compound & space group & system & functional & remark & magnetic moment per atom [μB per atom] \\
\hline
ilmenite (iron(II) titanate) & - & - & LDA & - & 0.80 \\
GdWO$_4$Cl & C2/m & - & r2SCAN & - & 0.00 \\
magnesium thioaluminate & R-3m & - & rev-vdW-DF2 & - & 0.00 \\
SrMn$_2$As$_2$ & I4/mmm & - & r2SCANh & - & 0.00 \\
Tl$_3$FeF$_6$ & P2$_1$/c & - & r2SCAN+U & - & 0.00 \\
Ti2Cu3 & P4/nmm & - & r2SCAN & - & 0.00 \\
TaCo2Al2 & Fmmm & - & HSE06 & - & 0.66 \\
manganese metavanadate & C2/c & - & r2SCAN+U & - & 0.56 \\
Mn$_3$Al$_2$B$_2$ & Cmmm & - & r2SCAN & - & 0.00 \\
MnCu$_3$Fe$_6$Al$_6$ & C2 & biaxial ε$_∥$ = +0.5%, (010) plane & PBEsol & - & 0.20 \\
barium nickel tantalate & P-3m1 & - & r2SCAN+rVV10 & in its own antiferromagnetic order & 0.00 \\
Sr$_2$Sc$_2$(B$_2$O$_5$)(BO$_3$)$_2$ & P-1 & - & r2SCAN & - & 0.00 \\
Sr$_3$AuZr$_4$(AsO$_4$)$_8$ & P1 & - & PBEsol & the magnetic order is undecided & 0.02 \\
FeCrF$_6$ & R-3 & - & r2SCAN+U & - & 0.25 \\
Bi$_2$MnPd$_3$O$_8$ & P-1 & - & r2SCAN+U & - & 0.25 \\
K$_3$Mg$_2$PuCl$_9$ & C2/m & - & r2SCAN+rVV10 & - & 0.40 \\
CrMoO$_4$ & I4$_1$md & - & HSE06 & - & 0.67 \\
Mg3Hg2Se5 & C2 & - & r2SCANh & - & 0.00 \\
Bi$_2$CoO$_6$ & Pnnm & - & r2SCAN+U & - & 0.00 \\
MnCo$_2$B$_4$ & Immm & collinear uudd ordering & r2SCAN & - & 0.00 \\
CuAu$_2$F$_8$ & P2$_1$/c & - & r2SCAN+U & - & 0.09 \\
HfV2Ni4As4 & Pm & - & r2SCAN & - & 0.00 \\
cobalt(III) phosphate & Pca2$_1$ & - & r2SCAN+U & - & 0.00 \\
PtWSe$_4$ & P-3m1 & - & r2SCAN+rVV10 & the magnetic order is undecided & 0.00 \\